DFT results

- Rb3Ac3ZrO8 (space group #166): r2SCAN shifted to the HSE06 gap onset of direct absorption at 1 per μm 4.48 eV, calculated onset above band gap 0.46 eV, onset of direct absorption at 10 per μm 5.26 eV, direct absorption at 589 nm 0.00 per μm, efficiency of an ideal solar cell 0.5 μm thick by direct absorption 0.0 %
- PtTiF6 (space group #12): r2SCAN+rVV10 shifted to the HSE06 gap onset of direct absorption at 1 per μm 3.32 eV, calculated onset above band gap 0.20 eV, onset of direct absorption at 10 per μm 3.66 eV, direct absorption at 589 nm 0.00 per μm, efficiency of an ideal solar cell 0.5 μm thick by direct absorption 2.2 %
- FrCrF6 (space group C2/m): r2SCAN+U shifted to the HSE06 gap onset of direct absorption at 1 per μm 2.93 eV, calculated onset above band gap 0.02 eV, onset of direct absorption at 10 per μm 4.64 eV, direct absorption at 589 nm 0.00 per μm, efficiency of an ideal solar cell 0.5 μm thick by direct absorption 2.0 %
- Cs2SrFeBr6 (space group #12): r2SCAN+U+rVV10 shifted to the HSE06 gap onset of direct absorption at 1 per μm 4.18 eV, calculated onset above band gap 0.33 eV, onset of direct absorption at 10 per μm 5.94 eV, direct absorption at 589 nm 0.00 per μm, efficiency of an ideal solar cell 0.5 μm thick by direct absorption 0.0 %
- Ra3Sc2UO9 (space group P-3m1): r2SCAN shifted to the HSE06 gap onset of direct absorption at 1 per μm 4.36 eV, calculated onset above band gap 0.90 eV, onset of direct absorption at 10 per μm 4.60 eV, direct absorption at 589 nm 0.00 per μm, efficiency of an ideal solar cell 0.5 μm thick by direct absorption 0.5 %
- Cs3Gd(PO4)2 (space group #4): r2SCAN shifted to the HSE06 gap onset of direct absorption at 1 per μm 6.31 eV, calculated onset above band gap 0.12 eV, onset of direct absorption at 10 per μm 7.70 eV, direct absorption at 589 nm 0.00 per μm, efficiency of an ideal solar cell 0.5 μm thick by direct absorption 0.0 %
- Al2Se3 (space group Cc): r2SCAN+rVV10 shifted to the HSE06 gap onset of direct absorption at 1 per μm 3.36 eV, calculated onset above band gap 0.39 eV, onset of direct absorption at 10 per μm 3.92 eV, direct absorption at 589 nm 0.00 per μm, efficiency of an ideal solar cell 0.5 μm thick by direct absorption 2.0 %
- YBiO3 (space group #12): r2SCAN shifted to the HSE06 gap onset of direct absorption at 1 per μm 3.94 eV, calculated onset above band gap 0.63 eV, onset of direct absorption at 10 per μm 4.05 eV, direct absorption at 589 nm 0.00 per μm, efficiency of an ideal solar cell 0.5 μm thick by direct absorption 0.0 %
- K2MnW3O12 (space group R-3m): r2SCAN+U shifted to the HSE06 gap onset of direct absorption at 1 per μm 3.17 eV, calculated onset above band gap 0.35 eV, onset of direct absorption at 10 per μm 3.52 eV, direct absorption at 589 nm 0.00 per μm, efficiency of an ideal solar cell 0.5 μm thick by direct absorption 2.7 %
- Rb3Ca2MgCl9 (space group #164): r2SCAN+rVV10 shifted to the HSE06 gap onset of direct absorption at 1 per μm 6.87 eV, calculated onset above band gap 0.36 eV, onset of direct absorption at 10 per μm 7.38 eV, direct absorption at 589 nm 0.00 per μm, efficiency of an ideal solar cell 0.5 μm thick by direct absorption 0.0 %
- K2BaZn2O4 (space group #12): r2SCAN shifted to the HSE06 gap onset of direct absorption at 1 per μm 3.57 eV, calculated onset above band gap 0.21 eV, onset of direct absorption at 10 per μm 4.62 eV, direct absorption at 589 nm 0.00 per μm, efficiency of an ideal solar cell 0.5 μm thick by direct absorption 1.0 %